Simulation summary

- Ag2GeO3 (P212121): r2SCAN r2SCAN electronic dielectric constant 5.49
- Mg₂Ge₃O₈ (C2/m, monoclinic): r2SCAN r2SCAN electronic dielectric constant 3.30